DFT results

RbSrHgBi (space group F-43m) | r²SCAN+rVV10 | E_f: -0.66 eV per atom
La2FeAlO6 (space group R32, #155) | r²SCAN | volume: 11.5 Å³/atom
YIn6 (space group P4/nbm, #125) | r²SCAN | volume: 26.4 Å³/atom
ZrNbW (space group Imma, #74) | PBEsol | volume: 18.8 Å³/atom
Ba3InSb3 (space group Cmce, #64) | r²SCAN+rVV10 shifted to the HSE06 gap | refractive index at 589 nm for light polarized along a: 3.56 | refractive index n_b at 589 nm: 3.59 | c-axis refractive index at 589 nm: 3.51
Sr2Mg(BO3)2 (space group C2/m, #12), calculated at 600 K | r²SCAN | percentage ratio of third-order to harmonic forces under classical thermal sampling: 19 | % of heat-carrying phonon scattering from 4ph processes: 15 | off-diagonal contribution to lattice thermal conductivity in percent: 20
TiIrRhIn (space group I-4m2, #119) | r²SCAN | theoretical E_g: 0.00 eV
Sr3CaS4 (space group Cmmm, #65), p-type transport | r²SCAN + SOC | maximum PF/τ at room temperature with a Seebeck coefficient of at least 100 μV/K in magnitude: 10 ×10¹⁰ W/(m K² s)
LuNiSi3 (space group Cmmm, #65) | r²SCAN | longitudinal wave velocity v_l: 6.18 km/s
NaAlAsH (space group P63mc, #186) | HSE06 | theoretical minimum vertical gap between the valence and conduction bands: 3.39 eV | theoretical band-gap energy (incl. SOC): 2.70 eV
VRhSn (space group F-43m, #216) | r²SCAN | C11: 231 GPa | C12: 128 GPa | C44: 50.7 GPa
antifluorite potassium sulfide | PBEsol | bulk elastic modulus: 21 GPa